Calculations on hafnium platinum boride (Hf44PtB90) in Cmmm with r²SCAN yield a volume of the conventional unit cell (Z = 2) of 2668 Å³ and a volume per atom of 9.880 Å³. Calculations on WReRh in Ama2 with r²SCAN yield a cell volume V (12 atoms) of 176.9 Å³ and a volume per atom of 14.74 Å³.